Simulation summary

According to PBEsol+DMFT, Se3TeTiV (space group Cm) has a γ of 25.392 mJ/(mol K²).

At the PBEsol+DMFT level, Al5Cu4In3Ru2 (space group C2) shows a γ of 11.38 mJ/(mol K²).

At the PBEsol+DMFT level, WNbRuCu (space group P2/m) shows a γ of 6.964 mJ/(mol K²).

According to PBEsol+DMFT, the (110) FeHf3Rh2 surface (space group P4/mmm) (8.8 Å film) has a γ of 12.078 mJ/(mol K²).

At the PBEsol+DMFT level, AuRuZn2 (space group Fm-3m) shows a γ of 4.628 mJ/(mol K²).

According to PBEsol+DMFT, CNb2Si (space group Imm2) has a γ of 3.716 mJ/(mol K²).

According to PBEsol+DMFT, AsGdNi (space group P63/mmc) has a γ of 2.625 mJ/(mol K²).

At the PBEsol+DMFT level, Ca4Co3Ir3Pb2 (space group R-3m) (+3% biaxial strain in the (0001) plane, other dimensions held) shows a γ of 371.6 mJ/(mol K²).

According to PBEsol+DMFT, CoTa5 (space group Cmmm) has a γ of 19.986 mJ/(mol K²).

At the PBEsol+DMFT level, CrTa3 (space group P4/mmm) shows a γ of 14.320 mJ/(mol K²).

At the PBEsol+DMFT level, FeIrP2Sr (space group I-4m2) shows a γ of 5.885 mJ/(mol K²).

According to PBEsol+DMFT, the (100) GdFeO3-type LaO3Ti surface (8.4 Å film) has a γ of 12.655 mJ/(mol K²).